First-principles data

At the r²SCAN level, CaAuSn (Pnma) shows a total spin moment of 0.00 μB/formula unit.
At the r²SCAN level, Sc<sub>3</sub>Ga<sub>4</sub> (Immm) shows a net magnetic moment of 0.00 μB per formula unit.
At the r²SCAN level, CaS (F-43m) shows a total spin moment of 0.00 μB per formula unit.
According to r²SCAN+rVV10, BiScSnO<sub>5</sub> (Pna2<sub>1</sub>) has a net moment of 0.00 μB/formula unit.
According to r²SCAN+rVV10, HgGe<sub>2</sub>Bi<sub>2</sub> (I4/mmm) has a total spin moment of 0.00 μB/formula unit.
According to r²SCAN, NaCl-type NaBr has a total spin moment per formula unit of 0.00 μB.
According to r²SCAN+U, Cs2USCl5 (I4mm) has a net moment of 0.00 μB/formula unit.
According to r²SCAN, CaRhGa<sub>6</sub> (P4/mmm) has a magnetic moment of 0.00 μB/formula unit.
According to HSE06+D3, Sn<sub>2</sub>SeS (Pmc2<sub>1</sub>) has a net moment of 0.00 μB/formula unit.
According to r²SCAN, Ti<sub>2</sub>NbAl<sub>2</sub> (Pmn2<sub>1</sub>) has a total spin moment of 0.00 μB/formula unit.
According to AM05, B19 TiAu (Pmma) has a net magnetisation of 0.40 μB per formula unit.
According to PBEsol+SOC, tetragonal Sr<sub>2</sub>CoOsO<sub>6</sub> (remark: other calculations of this phase find no net moment) has a net moment of 3.84 μB/formula unit.